crystal, space group, case, functional, result
3C-SiC, F-43m, "Fe_{Si} center, 1 in 27", GW (G₀W₀@r²SCAN), computed gap between filled and empty levels 0.796 eV
AcAlS3 (actinium aluminum sulfide), C2/m, "As_{S} center (next to 2 Al), 1 in 18", HSE06, computed gap between filled and empty levels 1.263 eV; net spin moment of the cell 1 μB; largest spin moment on one atom 0.305 μB